CdSc2SiO6 in R3, cell parameters taken from CdIn2SiO6
functional: r²SCAN
remark: doubtful: the result may have an error that comes from the set-up or the analysis
mean distance from the Sc site to its first shell of neighbours: 2.151 Å